| formula | space group | functional | orbital moments (spins along b, Ni) [μB] |
|---|---|---|---|
| monoclinic Ni2Rh2Zn | No. 12 | r2SCAN + SOC | 0.042 |